DFT results

According to r2SCAN meta-GGA, amorphous Si77Y18La5 oxide (remark: a learned potential made the glass) has an E_form of -3.093 eV atom⁻¹.